DFT results

Q: What does r2SCAN + SOC give for CdGaPS (R3m, no. 160)?
A: The undoped Seebeck coefficient (a, 900 K) is -465 μV/K and the undoped Seebeck coefficient (c, 900 K) is -768 μV/K.

Task: estimate the HSE06 + SOC result for SrAl2Ge2 (P-3m1, no. 164).
Answer: undoped Seebeck coefficient (a, 300 K) -90 μV/K, undoped Seebeck coefficient (a, 600 K) -102 μV/K, undoped Seebeck coefficient (a, 900 K) -109 μV/K, undoped Seebeck coefficient (c, 300 K) 18 μV/K, undoped Seebeck coefficient (c, 600 K) 47 μV/K and undoped Seebeck coefficient (c, 900 K) 62 μV/K

Task: estimate the r2SCAN + SOC result for BaCu2S2 (Pnma, no. 62).
Answer: undoped Seebeck coefficient (a, 900 K) -342 μV/K, undoped Seebeck coefficient (b, 900 K) -345 μV/K and undoped Seebeck coefficient (c, 900 K) 458 μV/K

Q: What does r2SCAN + SOC give for BaSeS2 (P-421m, no. 113)?
A: The undoped Seebeck coefficient (900 K) is -385 μV/K.

Q: What does r2SCAN + SOC give for LaAuSb (P63/mmc) (remark: The undoped crystal's own electrons and holes change the coefficient by 10 μV/K or more up to 10²⁰ per cm³ at 300 K, up to 10²⁰ at 600 K and up to 10²⁰ at 900 K, and the second set's often at heavier doping and lower temperature too. Those values, of which some even have their sign reversed, hang on the overlap, and on giving electrons and holes the same relaxation time. r2SCAN can close a real gap)?
A: The undoped Seebeck coefficient (c, 300 K) is 34 μV/K.

Q: What does HSE06 + SOC give for InSb3S6 (P21/m, no. 11)?
A: The undoped Seebeck coefficient (900 K) is -426 μV/K.

Q: What does HSE06 + SOC give for SnTaO3 (C2, no. 5)?
A: The undoped Seebeck coefficient (300 K) is -47 μV/K, the undoped Seebeck coefficient (600 K) is -71 μV/K and the undoped Seebeck coefficient (900 K) is -82 μV/K.

Task: estimate the r2SCAN + SOC result for Cd2OSe (I-42d, no. 122) (remark: The undoped crystal's own electrons and holes change the coefficient by 10 μV/K or more up to 10¹⁸ per cm³ at 300 K, up to 10¹⁹ at 600 K and up to 10²⁰ at 900 K, and the second set's often at heavier doping and lower temperature too. Those values, of which some even have their sign reversed, hang on the gap, and on giving electrons and holes the same relaxation time. r2SCAN usually makes a gap too narrow. HSE06 gives these bands a gap of 0.81 eV).
Answer: undoped Seebeck coefficient (a, 300 K) -417 μV/K, undoped Seebeck coefficient (a, 600 K) -213 μV/K, undoped Seebeck coefficient (a, 900 K) -160 μV/K, undoped Seebeck coefficient (c, 300 K) -297 μV/K, undoped Seebeck coefficient (c, 600 K) -169 μV/K and undoped Seebeck coefficient (c, 900 K) -128 μV/K